Computed values

| Formula | Space group | Method | Formation energy [eV/atom] |
|---|---|---|---|
| Sc₂RhO₂ | I4/mmm | r²SCAN+rVV10 | -2.4 |